Crystal & Space group & Theory & Result \\
\hline
yttrium scandate (YScO$_3$) & R$\bar{3}$c, #167 & DFT (LDA) & conventional cell volume (hexagonal axes) 355.0 Å³; number of formula units Z 6 \\
NbRu$_4$Zn$_2$Ge & P4/mmm, #123 & HSEsol & conventional cell volume (Z = 1) 107.9 Å³ \\
TiIrRhIn & I-4m2 & r2SCAN-L & conventional cell volume 126.7 Å³; number of atoms in the cell 8 \\
CuScW2O8 & C2/c & SevenNet-0+D3(BJ) (machine-learned potential) & conventional cell volume (Z = 4) 560.3 Å³ \\
SnPb$_5$S$_2$Se$_4$ & C2/m, #12 & DFT (r2SCAN) & conventional cell volume 677.4 Å³; number of formula units Z 2 \\
CdZnTe$_2$ & I$\bar{4}$2d, #122 & vdW-DF-C09 & conventional cell volume 505.4 Å³; number of formula units Z 4 \\
Cs$_2$LiScAt$_6$ & Fm$\bar{3}$m, #225 & r2SCAN+rVV10 & conventional cell volume (Z = 4) 1719 Å³ \\
BaLaS$_2$ & R$\bar{3}$m, #166 & DFT (PBE) & conventional cell volume (hexagonal axes, Z = 3) 344.0 Å³ \\
Ag3Cu3Sn2 & Pmm2 & MACE-MPA-0 (machine-learned potential) & conventional cell volume (Z = 1) 136.5 Å³ \\
Hf$_3$P$_2$SeS$_2$ & Amm2, #38 & DFT (PBE) & conventional cell volume 319.6 Å³; number of formula units Z 2 \\
scandium molybdate (Sc$_2$Mo$_3$O$_{12}$) & P$\bar{4}$2$_1$m, #113 & DFT (r2SCAN) & conventional cell volume 512.0 Å³; number of formula units Z 2 \\
NaLiMg2Bi2 & P-3m1 & DFT (r2SCAN) & conventional cell volume (6 atoms) 158.8 Å³; volume per atom 26.46 Å³ \\